First-principles data

According to r2SCAN, the (0001) surface plane of Tc$_{3}$Ge (technetium germanide) (P6$_{3}$/mmc) has a surface energy of 1.59 J/m2. According to r2SCAN, Cs$_{4}$OsO$_{6}$ (cesium osmium oxide) (R-3c) has an electron mass (in the ab plane) of 4.5 m_e and an electron mass (along c) of 2.5 m_e. According to r²SCAN+rVV10, Ba$_{2}$GeSe$_{2}$S$_{2}$ (P2$_{1}$/m) has an energy above hull of 36 meV/atom, a cohesive energy of 4.52 eV/atom and a density of 4.69 g/cm³. According to r²SCAN+U, Sr$_{2}$MoO$_{4}$ (strontium molybdenum oxide) (Immm) has a mean Bader basin volume (Sr) of 16.8 Å³, a mean Bader basin volume (Mo) of 10.0 Å³ and a mean Bader basin volume (O) of 14.1 Å³. According to HSE06, Mg$_{3}$SnO (magnesium tin oxide) (Pm-3m) has a lowest optical phonon at the zone centre (negative if imaginary) of 159.1 cm⁻¹. According to r2SCAN, intermetallic Nb$_{3}$Mo$_{4}$Cr (P4/mmm) has a resistivity times mean free path along worst axis of 11.7 ×10⁻¹⁶ Ω m². According to r²SCAN+rVV10, NpPd$_{2}$Sb (neptunium palladium antimonide) (Pnma) has a volume of 20.3 Å³/atom. According to r2SCAN, V (Pmma) has a colour CIELAB (L*) of 81, a colour CIELAB (a*) of -1, a colour CIELAB (b*) of 0.00 and a colour CIELAB (C*) of 1. At the r2SCAN level, NaZn(CO$_{3}$)(OH) (Pc) shows a gap slope with pressure of 68.8 meV/GPa, a calculated gap slope with log volume of -3.98 eV, a calculated least direct gap slope with log volume of -3.98 eV and a hydrostatic bulk modulus of 57.8 GPa. At the PBEsol level, intermetallic IrRh$_{5}$Ni$_{3}$ (P31m) shows a lowest optical phonon at the zone centre (negative if imaginary) of 112.0 cm⁻¹. At the r2SCAN level, the $\mathrm{v_{Cr}}^{×}$ defect in FeCr$_{2}$Te$_{4}$ (iron chromium telluride) (C2/m) (Cr-rich conditions) shows a unrelaxed formation energy of 1.54 eV. At the HSE06 level, the ($\mathrm{H_{i}}$ + $\mathrm{N_{O}}$) complex in cubic yttrium oxide (Ia-3) shows a metastable transition level above valence band (0/-1) of 5.43 eV, a metastable transition level below conduction band (0/-1) of 0.23 eV, a metastable transition level above valence band (-1/-2) of 3.63 eV and a metastable transition level below conduction band (-1/-2) of 2.03 eV.